Calculated properties

At the PBEsol0 level, SnPb3O6 in R-3, rhombohedral (under 3 GPa) (remark: without LO-TO splitting) shows an ω_max(Γ) of 746 1/cm.
According to r²SCAN+U, orthorhombic VCrO4 in Cmcm, orthorhombic has a maximum phonon frequency of 1002 1/cm, a frequency of the uppermost LO branch as q → 0 of 998 1/cm, a first moment of the normalized phonon density of states of 432 1/cm, a Debye temperature Θ_D based on the mean phonon frequency ⟨ω⟩ of 828 K, a maximum phonon gap of 111 1/cm and a zero-point energy (ZPE) of 80.3 meV per atom.
At the DFT (LDA) level, C8H4N2S2 in P2_1/c, monoclinic (under 1.5 GPa) shows a theoretical minimum direct band gap of 2.804 eV.
According to DFT-r2SCAN, Fe2Zr2GeSiC in Cm, monoclinic has a Bader partial charge averaged over Zr sites of 1.66 e, a Bader partial charge averaged over Fe sites of 0.17 e, a Bader partial charge averaged over Ge sites of -1.11 e, a Bader partial charge averaged over Si sites of -0.87 e and a Bader partial charge averaged over C sites of -1.69 e.